ordered MoSe0.75S1.25 in No. 8 by GFN1-xTB (tight binding) (remark: doubtful: it relaxed to a cell whose proportions differ from the given one's by over 8%) → cell volume V 449.5 Å³, number of atoms in the cell 24
V4Ba3O12 in No. 35 by r2SCANh → volume of the unit cell (Z = 2) 502.7 Å³
C14 Laves phase Au2K by DFT (r2SCAN) → unit-cell volume (12 atoms) 273.6 Å³
PbSrNa2S4 in No. 121 by DFT-PBEsol → volume of the unit cell (16 atoms) 407.3 Å³
GaB4As3PSb in No. 1 by PET-OMAD-S (machine-learned potential) → unit-cell volume (Z = 1) 154.3 Å³
Hg3ZnSeSTe2 in Amm2 by Stillinger-Weber (force field) → unit cell volume 456.7 Å³, number of formula units Z 2
Sn2Pt2Ba in No. 139 by hybrid DFT (HSE06) → unit-cell volume (Z = 2) 254.0 Å³
InSe3 in P1 by hybrid DFT (HSE06) → unit cell volume 257.4 Å³, number of formula units Z 2
white tin (Sn) by DFT-PBEsol → unit-cell volume 109.6 Å³, number of atoms in the cell 4, volume per atom 27.39 Å³
Ga2Hg5Se8 in No. 119 by r2SCAN+rVV10 → unit cell volume (Z = 2) 812.7 Å³
HgNi5 in No. 65 by SevenNet-0 (machine-learned potential) → cell volume (Z = 2) 149.3 Å³
ZrBa6S8 in No. 225 by DFT (r2SCAN) → unit cell volume 1992 Å³, number of formula units Z 4, volume per atom 33.20 Å³
Y2CaS3O in No. 8 by SevenNet-0 (machine-learned potential) → unit-cell volume (14 atoms) 326.1 Å³, volume per atom 23.29 Å³
PbAu4SiP4 in No. 38 by PET-OMat-S (machine-learned potential) → volume of the unit cell 415.1 Å³, number of formula units Z 2, volume per atom 20.76 Å³
AuTlBr4 in No. 15 by r2SCAN+rVV10 → volume of the conventional unit cell (Z = 4) 745.0 Å³, volume per atom 31.04 Å³
Ir5Ni in P4/mmm by DFT (r2SCAN) → unit-cell volume 81.65 Å³, number of formula units Z 1
ZnMgPbSe3 in No. 156 by PET-OMat-S (machine-learned potential) → cell volume V 177.6 Å³, number of atoms in the cell 6, volume per atom 29.60 Å³
B3 BeS by r2SCAN+D3(BJ) → volume of the unit cell (8 atoms) 113.9 Å³, volume per atom 14.23 Å³
Cu5Pt4Co3 in No. 156 by PET-OMat-S (machine-learned potential) → conventional cell volume 158.2 Å³, number of formula units Z 1
Tl4Pd3Cs3 in No. 156 by DFT (r2SCAN) → unit cell volume 475.0 Å³, number of atoms in the cell 10
V2TiHfGe2 in No. 107 by DFT-PBEsol → volume of the conventional unit cell 185.0 Å³, number of formula units Z 2, volume per atom 15.42 Å³
GeSiN2S in No. 8 by DFT-PBE → conventional cell volume (Z = 4) 302.6 Å³, volume per atom 15.13 Å³
CoRuAg3Cu3 in P2/m by DFT (r2SCAN) (remark: doubtful) → cell volume V (16 atoms) 224.3 Å³
InMg3B4 in No. 187 by DFT (r2SCAN) → cell volume V (Z = 1) 100.6 Å³